r2SCAN meta-GGA run on geikielite (magnesium metatitanate) finished: Frohlich mass (hole) = 3.6 m_e, Frohlich mass (electron) = 6.0 m_e